Mn₃P₄ [No. 12]
functional: r2SCAN meta-GGA
log moment slope with log volume: 1.94
hydrostatic bulk modulus: 86.9 GPa